Calculated properties

Gd2MgSeS3 in R-3m / r²SCAN / density: 4.67 g/cm³ / energy above competing phases: 36 meV/atom / cohesive energy: 5.10 eV/atom
monoclinic Sc₄Ni₃Ge₄ in C2/m / r²SCAN / density: 6.06 g/cm³ / energy above competing phases: 63 meV/atom / cohesive energy: 4.94 eV/atom / states at Fermi level: 0.53 per eV per atom
cubic YPd₂Sb in Fm3̄m / r²SCAN / density: 9.04 g/cm³ / states at Fermi level: 0.29 per eV per atom
monoclinic Y₂ScRhSe₆ in P2₁/c / r²SCAN / density: 5.83 g/cm³ / energy above competing phases: 79 meV/atom / cohesive energy: 4.93 eV/atom
trigonal KYCu₂P₂ in P3̄m1 / r²SCAN / density: 4.37 g/cm³ / cohesive energy: 4.12 eV/atom / states at Fermi level: 0.17 per eV per atom
Na5LaW4O16 in I41/a, no spin / r²SCAN / density: 5.34 g/cm³ / cohesive energy: 5.85 eV/atom
monoclinic Na₂Pd₃O₇ in C2/m / r²SCAN / density: 5.24 g/cm³ / cohesive energy: 3.67 eV/atom
cubic PtGa in P2₁3 / r²SCAN / density: 14.77 g/cm³ / energy above competing phases: 32 meV/atom / cohesive energy: 4.94 eV/atom / states at Fermi level: 0.21 per eV per atom
HfTaNb4 in P-3m1 / r²SCAN / density: 10.86 g/cm³ / energy above competing phases: 39 meV/atom / states at Fermi level: 1.31 per eV per atom
tetragonal MgCoGe in P4/nmm / r²SCAN / density: 5.71 g/cm³ / energy above competing phases: -1 meV/atom / cohesive energy: 3.64 eV/atom / states at Fermi level: 0.42 per eV per atom
cubic LiIn₂AlCl₆ in Fm3̄m / r2SCAN+rVV10 / density: 3.48 g/cm³ / energy above competing phases: 28 meV/atom / cohesive energy: 3.42 eV/atom
tetragonal Ba₃NiO₄ in I4/mmm / r2SCAN+U / density: 5.78 g/cm³ / energy above competing phases: 187 meV/atom
Ga2AlNAs2 in I-4m2 / GGA-PBEsol / density: 4.966 g/cm³ / mean distance to the nearest neighbour: 2.247 Å / lattice constant a: 3.744 Å / lattice constant c: 15.76 Å / mean distance from the N site to its 4 nearest neighbours: 2.097 Å
hexagonal VWC₂ in P6̄m2 / r²SCAN / density: 11.03 g/cm³ / cohesive energy: 7.33 eV/atom / states at Fermi level: 0.21 per eV per atom
CsSrAsO4 in Cmcm / r²SCAN / density: 4.71 g/cm³ / energy above competing phases: 69 meV/atom / cohesive energy: 4.59 eV/atom
cubic LaPo in Fm3̄m / r2SCAN+rVV10 / density: 8.00 g/cm³ / energy above competing phases: -68 meV/atom / cohesive energy: 4.82 eV/atom / states at Fermi level: 0.77 per eV per atom
BaZn3P3 in Pm-3n / r²SCAN / density: 4.72 g/cm³ / energy above competing phases: 58 meV/atom / cohesive energy: 3.00 eV/atom / states at Fermi level: 0.15 per eV per atom
Mg2SbH in R-3m / r²SCAN / density: 2.73 g/cm³ / cohesive energy: 2.42 eV/atom
Ir2Cu3Au3Be4 in P4/mmm / r²SCAN / density: 13.50 g/cm³ / cohesive energy: 4.57 eV/atom / states at Fermi level: 0.19 per eV per atom
monoclinic Sm(OH)S·H₂O in Cm / r²SCAN / density: 4.06 g/cm³ / energy above competing phases: 12 meV/atom
orthorhombic CdPt₃O₆ in Cmmm / r²SCAN / density: 11.23 g/cm³ / energy above competing phases: -60 meV/atom / cohesive energy: 4.35 eV/atom
trigonal Li₂LaAgP₂ in P3m1 / r2SCAN+rVV10 / density: 4.93 g/cm³ / energy above competing phases: -15 meV/atom
orthorhombic SrNiSi₂ in Cmcm / r²SCAN / density: 4.61 g/cm³ / energy above competing phases: 4 meV/atom / cohesive energy: 4.47 eV/atom / states at Fermi level: 0.45 per eV per atom
orthorhombic AlOI in Pca2₁ / r2SCAN+D4 / density: 4.12 g/cm³